Task: estimate the r2SCAN result for Be3Pt on amorphous ZrO2 (remark: a learned potential made the glass; this method failed a lab check: effective work function on HfO₂).
Answer: effective workfunction Φ_eff 3.81 eV

Task: estimate the r2SCAN+rVV10 result for TlAuCl₄ (thallium tetrachloroaurate) (C2/c, No. 15).
Answer: C11 29.2 GPa, C12 14.2 GPa, C13 14.7 GPa, C22 25.0 GPa, C23 16.8 GPa and C33 26.8 GPa

Q: What does LDA give for an isolated sheet of ZrW₂O₈ (zirconium tungstate) (P3̄m1, No. 164) (number of layers: 1) (remark: doubtful: it includes the strain energy of another functional's geometry)?
A: The heat of formation is -2.64 eV per atom.

Q: What does HSE06 give for a vacancy on the Ge sublattice in ordered GeTe₀.₈₇₅Se₀.₁₂₅ (R3m, No. 160) (Wyckoff position 9b at (0.16, 0.84, 0.83))?
A: The transition level ε(0/-) measured from the VBM is 0.00 eV, the transition level ε(0/-) measured down from the CBM is 0.62 eV, the transition level ε(-/2-) measured from the VBM is 0.00 eV and the transition level ε(-/2-) measured down from the CBM is 0.62 eV.

Q: What does r2SCAN + SOC give for HfLa₂CaO₆ (P2₁/c, No. 14)?
A: The hole-band spin splitting is 0.00 meV, the k-linear spin-splitting coefficient of the valence band is 0.00 eV Å, the spin splitting ΔCB is 0.00 meV and the conduction band spin splitting parameter αc is 0.00 eV Å.

Task: estimate the HSE06 + SOC result for Sr3In2P4 (Pnnm).
Answer: undoped conductivity σ along lattice vector a divided by scattering time τ at 900 K 0.00083 ×10¹⁸ per Ω m s, intrinsic b-axis conductivity normalised by the relaxation time τ at 900 K 0.00057 ×10¹⁸ per Ω m s and undoped electrical conductivity over relaxation time along the c axis at 900 K 0.0022 ×10¹⁸ per Ω m s

Q: What does r2SCAN give for SrY2S4 (Pnma)?
A: The upper limit of the phonon spectrum is 364 cm^-1, the maximum ωLO(Γ) is 364 cm^-1, the mean vibrational frequency is 184 cm^-1, the Debye temp. (from avg. phonon frequency) is 354 K, the largest phonon DOS gap is 0 cm^-1 and the zero-point energy (ZPE) is 34.3 meV atom⁻¹.

Task: estimate the r2SCAN result for TaRuGa (P-62m).
Answer: unscreened Drude plasma energy 2.03 eV, minimum unscreened plasma energy over polarizations 1.75 eV, lowest plasmon excitation energy 21.65 eV, opaque-surface solar absorptance α_sol 46 %, visible light transmittance of a 10 nm film 11 % and hyperbolic bandwidth 0.00 eV

Q: What does r2SCAN give for NiCoHf₂Si₂Ge₂ (Pm, No. 6)?
A: The average volume per atom is 14.7 Å³/atom.

Q: What does r2SCAN+D3(BJ)+SOC give for an isolated sheet of SnHf₃Se₆Te₂ (Cm, No. 8) (N = 2 layers) (remark: doubtful)?
A: The vacuum work function is 5.50 eV.

Q: What does PBEsol give for a neutral Nb vacancy in half-Heusler NbIrGe (F-43m) (24-atom cell, from the pure elements)?
A: The E_form is 4.52 eV.

Task: estimate the r2SCAN+rVV10 result for TiF4 (I4/mmm).
Answer: average electron effective mass 1.50 m0

Task: estimate the derived from HSE06, and from the study of self-trapping (r2SCAN, with the carrier's self-interaction removed), with any spin-orbit correction result for Cs8(NO2)(N3)7 (P42cm).
Answer: calculated band gap (including any spin-orbit correction) minus the self-trapped hole level depth 1.36 eV

Q: What does PBEsol give for Ni5Al (Cmmm) (-4.5% uniaxial strain along [001], other dimensions held)?
A: The magnetic moment is 0.20 Bohr magnetons per atom.

Q: What does r2SCAN give for Al₇CuLaCa (P4mm, No. 99)?
A: The reflection dip wavelength λ_dip is 740 nm and the R_min at the reflectivity dip is 58 %.

Q: What does r2SCAN+D4 give for C₁₆H₂O₆N₁₆Se₁₈S₂ (P1̄, No. 2)?
A: The bulk modulus B0 is 10 GPa.